formula  symmetry  functional  remark  result
CsCl-type AlCo  -  r2SCAN  -  cell volume (2 atoms) 22.45 Å³
β-tin Si  I41/amd  PBE  -  cell volume 61.91 Å³; number of atoms in the cell 4
BaBi$_{2}$OSr$_{3}$  Immm, #71  r2SCAN  -  cell volume (14 atoms) 468.4 Å³
LiSe  Cmce, #64  PBEsol  doubtful: it relaxed to a cell whose proportions differ from the given one's by over 8%  cell volume 291.7 Å³; number of atoms in the cell 16